Computed values

At the r²SCAN shifted to the HSE06 gap level, RbUNbO6 in Imma shows an index of refraction along a at a wavelength of 589 nm of 2.15, a refractive index nb at 589 nm of 2.11 and a nc(589 nm) of 2.10. According to HSE06 + spin-orbit coupling, holes in SrYAgS3 in C2/m has a max. power factor/τ (T = 300 K) of 6.8 ×10¹⁰ W/(m K² s), a max. power factor/τ (T = 600 K) of 12 ×10¹⁰ W/(m K² s) and a max. power factor/τ (T = 900 K) of 16 ×10¹⁰ W/(m K² s). According to DFT-r2SCAN, the (101) surface of LaCoSi3 in I4mm (ending in La over Si) has a WF of 1.91 eV. According to DFT-r2SCAN, cinnabar (HgS) has a temperature coefficient of the valence band edge at 300 K (fixed lattice) of 0.22 meV/K, a shift of the valence band top due to zero-point vibrations in a fixed cell of 48 meV and a VBM renormalization at 300 K without thermal expansion of 98 meV. At the r²SCAN+rVV10 level, C12H8Cl2N2 in P2_1/c shows a conduction-band effective mass of 6.20 m_e. According to DFT-r2SCAN, Na2TeO3 in P2_1/c has an energy above the convex hull of 0.0 meV per atom, a cohesive energy (E_coh) of 3.78 eV atom⁻¹, a ρ of 4.26 g cm⁻³ and a DFT+SOC formation energy of -1.618 eV atom⁻¹. Measurements on it find a formation enthalpy of -1003 kJ/mol, or -1.733 eV/atom. At the r²SCAN+rVV10 shifted to the HSE06 gap level, RbAg2AsS4 in I222 shows an index of refraction along a at a wavelength of 589 nm of 2.59, a refractive index nb at 589 nm of 2.61 and a nc(589 nm) of 2.42. At the r²SCAN with HSE06 band edges level, cobalt at the magnesium position (CoMg) in LiNbO3-type MgTiO3 (remark: further charges may be stable) shows a N_unpaired (q = +3) of 2, a N_unpaired (q = +2) of 1, a N_unpaired (q = +1) of 0.00, a N_unpaired (q = 0) of 3 and a N_unpaired (q = -1) of 2. According to DFT-PBEsol, WSe3 in Pm-3m (+1.6% biaxial strain in the (001) plane) (remark: doubtful) has an E_strain of 7.026 meV per atom. At the r²SCAN+rVV10 with HSE06 band edges level, calcium at the indium position (CaIn) in zinc-blende InAs in F-43m shows an ε(0/−1) − Ev of 0.05 eV and an Ec − ε(0/−1) of 0.38 eV. At the r²SCAN+U+rVV10 level, CoPd2O6 in P-31m shows a bulk modulus of 81 GPa. According to r²SCAN+U+rVV10, FeClF6 in P2_1 has a mh* (∥ b) of 7.7 m_e and a valence-band hole effective mass at an angle of 4° to a of 21 m_e.